Computed values

Task: estimate the hybrid DFT (HSE06) result for VSn2O6 (space group C2/m).
Answer: unit cell volume 211.1 Å³, number of formula units Z 2 and volume per atom 11.73 Å³

Task: estimate the PET-MAD-S 1.6 (machine-learned potential) result for Cd1 Mg1 Pb1 Sn1 Te4 (space group P2/m, No. 10).
Answer: cell volume V 244.6 Å³ and number of atoms in the cell 8

Q: What does DFT (r2SCAN) give for Cu1 F8 K1 Pd2 (space group P1̄, No. 2)?
A: The unit cell volume (Z = 1) is 174.5 Å³.

Q: What does MS1 give for ordered CdSi₀.₅Ge₀.₅P₂ (space group I4̄, No. 82)?
A: The unit cell volume (16 atoms) is 351.4 Å³.

Q: What does DFT (r2SCAN) give for C2 Tb1 W1 (space group Pnma, No. 62)?
A: The volume of the conventional unit cell is 209.6 Å³ and the number of formula units Z is 4.

Q: What does r2SCAN+rVV10 give for BaPtSe6 (space group R-3)?
A: The cell volume (hexagonal axes, 24 atoms) is 599.8 Å³.

Q: What does r2SCAN+rVV10 give for Cl6 Hg1 Mn1 Rb2 (space group Fm3̄m, No. 225) (remark: not the ground state)?
A: The unit cell volume (40 atoms) is 1077 Å³.

Task: estimate the DFT (PBEsol) result for ordered Cd₀.₅Hg₀.₅ZrS₃ (space group R32, No. 155).
Answer: unit cell volume (hexagonal axes, 30 atoms) 661.8 Å³

Task: estimate the DFT (PBEsol) result for CoCu3Al4 (space group P4/mmm).
Answer: conventional cell volume 99.57 Å³, number of atoms in the cell 8 and volume per atom 12.45 Å³

Task: estimate the DFT (r2SCAN) result for La3 Ru4 Si12 (space group Cmce, No. 64).
Answer: unit cell volume 1290 Å³ and number of formula units Z 4

Q: What does DFT (r2SCAN) give for CsLiCd3O4 (space group P21/m)?
A: The volume of the conventional unit cell (Z = 2) is 290.5 Å³ and the volume per atom is 16.14 Å³.

Q: What does rVV10 give for SnPt2S4Se2 (space group P3m1)?
A: The unit-cell volume is 193.4 Å³, the number of formula units Z is 1 and the volume per atom is 21.49 Å³.